DFT results

[r2SCAN] lanthanum iridium arsenide (LaIrAs2), thin film exposing the (11-20) face, about 10 Å thick, orientation given in the ordered crystal's axes, with yttrium in place of the outermost lanthanum: density of states N(E) averaged over approximately EF ± 0.2 eV = 0.431 states/eV per atom
[r2SCAN+rVV10] iron telluride (Fe2Te) (space group P-3m1, no. 164), nanosheet, 2L: density of states N(E) averaged over approximately EF ± 0.2 eV = 0.423 states/eV per atom, spin polarisation near the Fermi level = -26.67 %, largest local spin magnetic moment μ_spin = 2.976 μB
[LDA] PtTaCl6 (space group C2/m): density of states N(E) averaged over approximately EF ± 0.2 eV = 0.400 states/eV per atom
[PBEsol+SOC] XA-type CoFe2Si: density of states N(E) averaged over approximately EF ± 0.2 eV = 0.425 states/eV per atom, largest local spin magnetic moment μ_spin = 2.599 μB, largest absolute orbital contribution to an atom's magnetic moment = 0.048 μB
[mBEEF] vanadium iridium carbide (V2IrC) (space group R-3m, no. 166): density of states N(E) averaged over approximately EF ± 0.2 eV = 0.687 states/eV per atom, average vF = 3.574 10⁵ m/s
[optB86b-vdW] HfTa3Rh4 intermetallic (space group Cm, no. 8), +1.6% (001) biaxial strain: density of states N(E) averaged over approximately EF ± 0.2 eV = 0.822 states/eV per atom
[mBEEF] ScAgZnAl intermetallic (space group F-43m, no. 216), in the ScCuZnAl lattice: density of states N(E) averaged over approximately EF ± 0.2 eV = 0.268 states/eV per atom, average vF = 8.681 10⁵ m/s
[r2SCAN+SOC] TiRhCu (space group C2/c): density of states N(E) averaged over approximately EF ± 0.2 eV = 0.447 states/eV per atom
[PBEsol] CoMn intermetallic (space group P3m1, no. 156): density of states N(E) averaged over approximately EF ± 0.2 eV = 1.442 states/eV per atom, average vF = 2.391 10⁵ m/s, spin polarisation near the Fermi level = -0.50 %, largest local spin magnetic moment μ_spin = 1.174 μB
[LDA] titanium aluminum carbide (Ti6Al2C) (space group P4/mmm, no. 123), in the Ti6Ga2C lattice: density of states N(E) averaged over approximately EF ± 0.2 eV = 0.994 states/eV per atom
[LAK] Ag2Cu3 intermetallic (space group R-3m, no. 166): density of states N(E) averaged over approximately EF ± 0.2 eV = 0.261 states/eV per atom
[r2SCAN] RhLiZnGa (space group Pm): density of states N(E) averaged over approximately EF ± 0.2 eV = 0.267 states/eV per atom
[WC] SrMgNi4Sn2 intermetallic (space group R-3m, no. 166), in the SrMgPd4Sn2 lattice (remark: doubtful: a control may not isolate what it is meant to, or may not be quite as described): density of states N(E) averaged over approximately EF ± 0.2 eV = 0.653 states/eV per atom
[r2SCAN] silver indium antimonide (Ag2In2Sb) (space group P-3m1, no. 164): density of states N(E) averaged over approximately EF ± 0.2 eV = 0.440 states/eV per atom
[PBEsol] hafnium zirconium niobium silicide (HfZrNb2Si2) (space group I4mm, no. 107), (100) face, 7.6 Å thin film: density of states N(E) averaged over approximately EF ± 0.2 eV = 1.146 states/eV per atom
[PBEsol] Mn2SSe (space group I41/amd), on the lattice of Mg2SSe: density of states N(E) averaged over approximately EF ± 0.2 eV = 0.487 states/eV per atom, spin polarisation near the Fermi level = -1.16 %, largest local spin magnetic moment μ_spin = 4.212 μB
[HLE17] PtPd intermetallic (space group P-6m2, no. 187), (11-20) face, 12.2 Å thin film (remark: doubtful): density of states N(E) averaged over approximately EF ± 0.2 eV = 1.879 states/eV per atom
[HSE06] cadmium tin sulfide (Cd4SnS5) (space group I4/mmm, no. 139), 0.5 GPa: density of states N(E) averaged over approximately EF ± 0.2 eV = 0.063 states/eV per atom
[GAM] Sc3Cu4 (space group I4/mmm): density of states N(E) averaged over approximately EF ± 0.2 eV = 0.837 states/eV per atom, spin polarisation near the Fermi level = 14.15 %, largest local spin magnetic moment μ_spin = 0.139 μB
[LDA] CaTl3 intermetallic (space group Pm-3m, no. 221), (111) face, 5.5 Å thin film (remark: doubtful): density of states N(E) averaged over approximately EF ± 0.2 eV = 0.543 states/eV per atom
[PBEsol+D3(BJ)] Cd3MgSe3Te (space group Pmm2, no. 25): density of states N(E) averaged over approximately EF ± 0.2 eV = 0.221 states/eV per atom
[BEEF-vdW] W4Ag intermetallic (space group I4/m, no. 87): density of states N(E) averaged over approximately EF ± 0.2 eV = 0.840 states/eV per atom
[MS-PBEl] Mg2NiAl intermetallic (space group P6_3/mmc, no. 194), +0.75% [1-100] uniaxial strain: density of states N(E) averaged over approximately EF ± 0.2 eV = 0.343 states/eV per atom
[LDA] VIr5 intermetallic (space group Cmmm, no. 65): density of states N(E) averaged over approximately EF ± 0.2 eV = 0.667 states/eV per atom
[TM] D022 Ni3V (space group I4/mmm, no. 139), -0.75% (001) biaxial strain: density of states N(E) averaged over approximately EF ± 0.2 eV = 0.654 states/eV per atom, average vF = 2.781 10⁵ m/s, E_strain = 1.433 meV/atom, average in-plane stress (tensile positive) = -2.323 GPa
[r2SCAN] yttrium phosphide (Y2P) (space group P4/nmm, no. 129): density of states N(E) averaged over approximately EF ± 0.2 eV = 0.649 states/eV per atom, Hill shear modulus = 54.47 GPa, Young's modulus (Voigt–Reuss–Hill average) = 132.6 GPa, elastic stiffness c11 = 135.8 GPa, elastic stiffness c12 = 46.11 GPa, elastic stiffness c13 = 38.12 GPa
[r2SCAN] Ga (space group Cmcm, no. 63), 6 GPa: density of states N(E) averaged over approximately EF ± 0.2 eV = 0.293 states/eV per atom, average vF = 15.27 10⁵ m/s
[HSE06] Zr2BN(001) surface (space group Cmcm, no. 63), 6.4 Å thin film: density of states N(E) averaged over approximately EF ± 0.2 eV = 0.386 states/eV per atom
[BEEF-vdW] Hf4Mn intermetallic (space group Ibam, no. 72), -1% (001) biaxial strain: density of states N(E) averaged over approximately EF ± 0.2 eV = 1.104 states/eV per atom, spin polarisation near the Fermi level = -10.03 %, largest local spin magnetic moment μ_spin = 0.624 μB
[r2SCAN] thallium indium selenide (TlInSe) (space group C2/m, no. 12), +1.5% (001) biaxial strain: density of states N(E) averaged over approximately EF ± 0.2 eV = 0.151 states/eV per atom
[r2SCAN+SOC] Mo3Al2Cu3 intermetallic (space group P-4m2, no. 115): density of states N(E) averaged over approximately EF ± 0.2 eV = 0.549 states/eV per atom
[HSE06] Cd4LaY intermetallic (space group F-43m, no. 216): density of states N(E) averaged over approximately EF ± 0.2 eV = 0.598 states/eV per atom, Hill shear modulus = 29.21 GPa, Young's modulus (Voigt–Reuss–Hill average) = 74.70 GPa, elastic stiffness c11 = 89.41 GPa, elastic stiffness c12 = 39.74 GPa, elastic stiffness c44 = 32.55 GPa